First-principles data

CoPt (P4/nmm) by r²SCAN => sizes of spin moments (with spin-orbit coupling, Co) 2.12 μB, sizes of spin moments (with spin-orbit coupling, Pt) 0.28 μB, net spin moment (with spin-orbit coupling) 2.28 μB per formula unit
RbAgPuSe2S (P21/m) by r2SCAN+rVV10 => sizes of spin moments (with spin-orbit coupling, Pu) 3.95 μB
Cs2InVI6 (C2/m) by r2SCAN+U+rVV10 => sizes of spin moments (with spin-orbit coupling, V) 2.14 μB
CaPu2F7 (R-3m) by r²SCAN => sizes of spin moments (with spin-orbit coupling, Pu) 4.55 μB, net spin moment (with spin-orbit coupling) 10.73 μB per formula unit